{"formula": "MgMn2Cr2O8", "sg": "Imm2", "case": "element: Li", "xc": "r2SCAN+U", "mean binding energy of Li in the voids [eV per atom]": 3.80, "mean voltage on filling with Li [V]": 3.80, "swelling on filling with Li [%]": 2.0, "energy above rivals once filled with Li [meV per atom]": 10, "mean voltage of filling it with Li [V]": 3.80}